Calculated properties

Crystal, Symmetry, Theory, Result
cubic Li-Rh-Cd compound LiRhCd2, Fm-3m, DFT (r2SCAN), states at the Fermi level per eV per atom of its element (Rh 4d) 0.50; states at the Fermi level per eV per atom of its element (Cd 4d) 0.010
Mo2Co3Ga, P63/mmc, DFT (r2SCAN), states at the Fermi level per eV per atom of its element (Mo 4d) 0.88; states at the Fermi level per eV per atom of its element (Co 3d) 0.91; states at the Fermi level per eV per atom of its element (Ga 4s) 0.013; states at the Fermi level per eV per atom of its element (Ga 4p) 0.15
rhombohedral Sb3Se8Tl3V, R-3m, r2SCAN+rVV10, states at the Fermi level per eV per atom of its element (Tl 6s) 0.029; states at the Fermi level per eV per atom of its element (Tl 6p) 0.055; states at the Fermi level per eV per atom of its element (V 3d) 0.97; states at the Fermi level per eV per atom of its element (Sb 5s) 0.11; states at the Fermi level per eV per atom of its element (Sb 5p) 0.035; states at the Fermi level per eV per atom of its element (Se 4p) 0.19
cubic copper chromium titanium selenide CuCr4TiSe8, F-43m, DFT (r2SCAN), states at the Fermi level per eV per atom of its element (Cu 3d) 0.077; states at the Fermi level per eV per atom of its element (Cr 3d) 0.24; states at the Fermi level per eV per atom of its element (Ti 3d) 3.19; states at the Fermi level per eV per atom of its element (Se 4p) 0.14
AgIn2Ga2, P4/mbm, DFT (r2SCAN), states at the Fermi level per eV per atom of its element (Ag 4d) 0.061; states at the Fermi level per eV per atom of its element (In 5s) 0.13; states at the Fermi level per eV per atom of its element (In 5p) 0.29; states at the Fermi level per eV per atom of its element (Ga 4s) 0.10; states at the Fermi level per eV per atom of its element (Ga 4p) 0.37
monoclinic copper gallium sulfide Cu2GaS3, Cc, DFT (r2SCAN), states at the Fermi level per eV per atom of its element (Cu 3d) 0.65; states at the Fermi level per eV per atom of its element (Ga 4s) 0.009; states at the Fermi level per eV per atom of its element (Ga 4p) 0.040; states at the Fermi level per eV per atom of its element (S 3p) 0.50
trigonal strontium nickel technetium oxide Sr3NiTc2O9, P-3m1, r2SCAN+U, states at the Fermi level per eV per atom of its element (Sr 4d) 0.032; states at the Fermi level per eV per atom of its element (Ni 3d) 0.035; states at the Fermi level per eV per atom of its element (Tc 4d) 0.87; states at the Fermi level per eV per atom of its element (O 2p) 0.13
tetragonal Mg-Sn compound Mg4Sn5, I4/mmm, DFT (r2SCAN), states at the Fermi level per eV per atom of its element (Sn 5s) 0.074; states at the Fermi level per eV per atom of its element (Sn 5p) 0.52